DFT results

| compound | symmetry | case | method | remark | result |
|---|---|---|---|---|---|
| TiFe | Pm-3m | - | DFT (r2SCAN) | - | bulk modulus B_0 207 GPa |
| Ti₅Sn₂Sb | Pbam | - | DFT (r2SCAN) | - | number of electrons in occupied 5s states per Sb atom 1.5; band center ε_5s − E_F of occupied Sb states -10.57 eV; number of electrons in occupied 5p states per Sb atom 3.7; band center ε_5p − E_F of occupied Sb states -3.98 eV |
| Ac₂BiTe | Pmmn | - | DFT (r2SCAN) | - | ρ 8.32 g/cm3; energy above the lowest-energy combination of other phases 1 meV/atom; cohesive energy (E_coh) 4.45 eV atom⁻¹; density of states at the Fermi level 0.40 per eV per atom |
| NaSrAlH₆ | F4̄3m | under +3% shear between [001] and [110] | DFT (PBEsol) | - | static dielectric constant ε_0 11.3 |
| a-O-Al-Hf (25 at.% Al and 12.5 at.% Hf, balance O) | - | interstitial Cu atom, averaged over sites | hybrid DFT (HSE06) | this method missed its lab check; a learned potential made the glass; only 3 of 6 sites gave a value | ε_vert(+3→+2) − E_VBM 1.43 eV; vertical defect level below E_c, charge state +3 to +2 4.35 eV |
| Fm-3m Ar(111) on F-43m BP(110) | - | - | r2SCAN+rVV10 | - | work of separation per unit area 0.146 J/m2; minimum distance across the interface d_min 3.71 Å; interface dipole potential -0.143 eV |
| Ac₃PtO₆ | P2/m | - | DFT (r2SCAN) | - | electron effective mass in a direction tilted 5 degrees from the c axis 3.9 m₀; conduction-band effective mass along b 6.7 m₀; electron effective mass m* along a direction tilted 5° from the reciprocal axis a* 16 m₀ |
| CaZn₅O₆ | C222 | - | DFT (PBEsol) | - | bulk modulus B_0 131 GPa |